DFT results

Task: estimate the HSE06 hybrid DFT result for Ba3Co10O17 [R-3m].
Answer: computed gap of one spin 2.65 eV

Q: What does r2SCAN meta-GGA give for LaN4Y3 [P2/c]?
A: The hole mass (along b) is 0.58 m_e, the hole mass (along [101]) is 0.61 m_e and the hole mass (along [10−1]) is 0.70 m_e.